Within r2SCAN+rVV10, Ca3Ag6Sn5 (Immm) is found to have a magnetic moment per atom of 0.00 μ_B/atom.
BaSrCrTaO6 (F-43m) (pressurized to 4 GPa) was studied in HSE12 (remark: not the ground state), where its magnetic moment per atom equals 0.30 μ_B/atom.
Within DFT-HSE06, MgV2O3 (Immm) is found to have a magnetic moment per atom of 0.00 μ_B/atom.
Within HSE06+D3, Pb3Bi2Te2Se4 (R-3m) is found to have a magnetic moment per atom of 0.00 μ_B/atom.